Within DFT-r2SCAN, H_N in rock-salt manganese mononitride (space group Fm3̄m, no. 225) (on 1 of 16 sublattice sites) (remark: not the ground state) is found to have an a-axis length of 4.186 angstrom, an average of the 6 shortest interatomic distances from the doping site of 2.117 angstrom and a volumetric strain based on volume per atom of -0.641 %.
Within r2SCAN+rVV10, monoclinic tantalum tungsten selenide (Ta₂WSe₆) (space group C2/m, no. 12) is found to have an absorptive part ε2 of the interband dielectric function averaged from 800 to 2500 nm of 9.4.
AgSbSO2F6 (space group P21/c) was studied in DFT-r2SCAN, where its ⟨V_Bader⟩(Ag) equals 19.1 Å3, its ⟨V_Bader⟩(Sb) equals 8.2 Å3, its ⟨V_Bader⟩(S) equals 14.1 Å3, its ⟨V_Bader⟩(O) equals 17.1 Å3 and its ⟨V_Bader⟩(F) equals 15.3 Å3.
Within r2SCAN with HSE06 band edges, P_Ge in chalcopyrite BeGeP₂ (remark: further charges may be stable) is found to have a number of unpaired spins in charge state +1 of 0.00 and a number of unpaired spins in charge state 0 of 1.